DFT results

hybrid DFT (HSE06) predicts that Na4NpO4 [C2/m, #12] has a theoretical least direct gap of 1.99 eV.
r2SCAN+rVV10 gives Li2ZrF6(10-10) on MgF2(100) a work of separation of 0.498 J/m², a shortest distance across of 1.78 Å and an interface dipole of -1.43 eV.
DFT (r2SCAN) gives SrMg6Ag6 [Immm] a colour CIELAB (L*) of 94, a colour CIELAB (a*) of -2, a colour CIELAB (b*) of 8 and a colour CIELAB (C*) of 8.
PBE0-1/3 predicts that C40 chromium disilicide [P6222, #180] (uniaxial [0001] strain of -1.2%) has a theoretical band gap of 2.74 eV. As measured, unstrained CrSi2 (P6222) has a band gap of 0.3 eV (approximate value).